Q: What does TM give for monoclinic Sb$_2$S$_2$Te (C2/m) (remark: doubtful: it includes the strain energy of another functional's geometry)?
A: The structural energy difference relative to the R$\bar{3}$m form is -2.05 meV/atom.